LiScCoSb (space group No. 216) by r2SCAN -> number of 5p electrons per antimony atom in filled states 4.0, VBM-referenced center of mass of the occupied Sb 5p partial DOS -3.82 eV
Sc4GeSbSe2 (space group No. 10) by r2SCAN -> absorptive part of the interband relative permittivity at 3 eV 9.5, absorptive part of the interband relative permittivity at 5 eV 7.8
CoMnGaSe4 (space group No. 91) by r2SCAN -> number of 3d electrons per cobalt atom in filled states 7.7, Co 3d-band center vs. EF (occupied states) -1.92 eV, number of 3d electrons per manganese atom in filled states 5.3, Mn 3d-band center vs. EF (occupied states) -3.38 eV, number of 4s electrons per gallium atom in filled states 1.1, Ga 4s-band center vs. EF (occupied states) -7.80 eV
Cu2ZnMnTe4 (space group I-42m), at 300 K by r2SCAN+rVV10 (remark: metallic, and in good metals electrons carry most of the heat; the lattice part leaves out scattering by electrons, so may be too high) -> lattice thermal conductivity 4.1 W/m·K, monoisotopic lattice thermal conductivity 4.1 W/m·K, polycrystalline lattice thermal conductivity (100 nm grain size) 2.4 W/m·K, phononic thermal diffusivity 2.7 mm²/s, isochoric heat capacity Cv 1.49 MJ/(m³ K), heat-capacity-weighted anharmonic linewidth-to-frequency ratio in percent 1.7
LiMg4RhF12 (space group No. 18) by r2SCAN -> volumetric mass density 3.66 g/cm^3, energy above the convex hull of competing phases 15 meV/atom, atomization energy per atom 4.66 eV per atom
Ag2BiF6 (space group No. 12) by r2SCAN -> θCW 304 K
Ba2ZnSi2O7 (space group C2/c), at 300 K by r2SCAN -> heat-carrier mean free path (median) 37 nm, median phonon group velocity (heat-carrying modes) 2.6 km/s, median lifetime of heat-carrying phonons 12 ps
Ca2PdCu4Ga3 (space group No. 115) by r2SCAN -> electric field gradient Vzz at Ca 0.56 ×10²¹ V/m², Ca quadrupolar asymmetry parameter ηQ 0.08, Ca quadrupolar coupling constant CQ (absolute value) 0.549 MHz, Ca NQR frequency ν_NQR (highest line) 0.118 MHz
LuAuS2 (space group No. 166), P_S center by the study of a defect (r2SCAN, along one configuration coordinate) -> acceptor emission bandwidth at RT 0.36 eV, defect electron-phonon coupling strength (Huang-Rhys S) 13.5
β-MgCl2, CB electrons by r2SCAN + SOC -> maximum S²σ/τ at 300 K 2.6 ×10¹⁰ W/(m K² s), maximum S²σ/τ at 600 K 7.2 ×10¹⁰ W/(m K² s), maximum S²σ/τ at 900 K 13 ×10¹⁰ W/(m K² s)
a-Sb26Te58Se16 by r2SCAN with HSE06's shift (remark: a learned potential made the glass) -> n at 1550 nm 4.871
Zr2FeCo3 (space group No. 166) by r2SCAN -> saturation magnetic polarisation Js 0.71 T, electron spin polarisation at εF 7 %
BaLaFeTaO6 (space group Cm), on the lattice of BaLaFeBiO6 by HSE06 -> calculated band gap 2.78 eV
Au(110) on top of CaAgP(10-10) by r2SCAN+rVV10 -> minimum interfacial distance 2.38 Å, dipole potential step across the interface 2.38 eV
CaAcAsTe (space group No. 160) by r2SCAN+rVV10 -> number of 6d electrons per actinium atom in filled states 2.0, number of 5f electrons per actinium atom in filled states 0.4, VBM-referenced center of mass of the occupied Ac 5f partial DOS -2.14 eV, number of 4s electrons per arsenic atom in filled states 1.6, VBM-referenced center of mass of the occupied As 4s partial DOS -8.95 eV, number of 4p electrons per arsenic atom in filled states 4.3
K2Cu3Ge5O14 (space group No. 2) by r2SCAN+U -> ΔE_hull 16 meV/atom, volumetric mass density 4.37 g/cm^3
elpasolite Cs2NaFeCl6 by r2SCAN+U+rVV10 -> ΔHf -1.85 eV per atom
SrPdRhO6 (space group No. 149) by r2SCAN -> ΔE_hull 72 meV/atom, atomization energy per atom 4.31 eV per atom, volumetric mass density 5.25 g/cm^3
NbPd3(001) on top of PbBrF(001) by r2SCAN+rVV10 (remark: this method failed a lab check: work of separation) -> interface separation energy 0.748 J/m^2
Sc12Co7B16 (space group No. 191) by r2SCAN -> K0 163 GPa
chalcopyrite CdGeP2 (space group No. 122) by r2SCAN -> K0 74 GPa
TaMnRuPt (space group Pmmm) by r2SCAN -> ΔHf -0.51 eV per atom
YTi2TaO8 (space group No. 12) by r2SCAN -> energy offset between the first and second valence bands 0.42 eV
ordered ZnSiAs1.5P0.5 (space group No. 5), Co_Zn center by HSE06 -> (0/-1) charge transition level above the VBM 1.31 eV, (0/-1) charge transition level below the CBM 0.48 eV